Computed values

r2SCAN+rVV10 gives Cs3Er2Br9 [R-3c] (at 300 K) a lattice thermal conductivity (a) of 0.30 W/(m K), a lattice thermal conductivity (b) of 0.30 W/(m K) and a lattice thermal conductivity (c) of 0.35 W/(m K).
r2SCAN predicts that orthorhombic BaMg$_2$Ag$_3$ [#63] has an elastic constant (C44) of 19.9 GPa, an elastic constant (C55) of 13.6 GPa and an elastic constant (C66) of 15.4 GPa.
r2SCAN predicts that tetragonal MnPd$_7$Sb$_2$ [#139] has a plasma frequency of 4.86 eV, a rms Fermi velocity of 7.24 ×10⁵ m/s, a resistivity times mean free path of 16.6 ×10⁻¹⁶ Ω m², a lowest plasma frequency of 4.60 eV, a highest plasma frequency of 5.34 eV and a resistivity times mean free path along best axis of 14.6 ×10⁻¹⁶ Ω m².
r2SCAN gives tetragonal Ra$_4$NpN$_5$ [#79] a field gradient Vzz (Ra) of 36.4 ×10²¹ V/m² and a field gradient's asymmetry (Ra) of 0.90.
r2SCAN predicts that hexagonal Sc$_8$CoGa$_3$ [#186] has a states at the Fermi level per eV per atom of its element (Sc 3d) of 0.15, a states at the Fermi level per eV per atom of its element (Co 3d) of 0.063, a states at the Fermi level per eV per atom of its element (Ga 4s) of 0.003 and a states at the Fermi level per eV per atom of its element (Ga 4p) of 0.043.
HSE06 predicts that trigonal BaSr$_2$Ca$_4$ [#156] has a density of states within about 0.4 eV of the Fermi level of 1.035 states/eV per atom.
r2SCAN with HSE06 band edges predicts that a Ho-site vacancy (VHo) in trigonal Li$_3$HoSb$_2$ [#164] (in the growth limit that most favours this defect) (remark: further charges may be stable) has a formation energy with Fermi level at valence band top (charge 0) of 1.17 eV, a formation energy with Fermi level at valence band top (charge -1) of 1.17 eV, a formation energy with Fermi level at valence band top (charge -2) of 1.19 eV and a formation energy with Fermi level at valence band top (charge -3) of 1.24 eV.
HISS predicts that tetragonal Mg$_2$Hf$_2$Pd [#139] has a calculated band gap of 0.00 eV.
r2SCAN+rVV10 gives MgGaBr3 [Pnma] a formation energy of -1.22 eV/atom.
r2SCAN predicts that TiFe2Ni9 [P4/mmm] has a mean Bader basin volume (Ti) of 8.8 Å³, a mean Bader basin volume (Fe) of 10.1 Å³ and a mean Bader basin volume (Ni) of 11.5 Å³.
r2SCAN predicts that tetragonal Mg$_2$YPd$_2$ [#139] (in the Mg$_2$YNi$_2$ lattice) has a lowest optical phonon at the zone centre (negative if imaginary) of 105.5 cm⁻¹.
PET-OMat-S (machine-learned potential) predicts that orthorhombic LaPd$_4$Zn [#65] has a lowest optical phonon at the zone centre (negative if imaginary) of 51.30 cm⁻¹.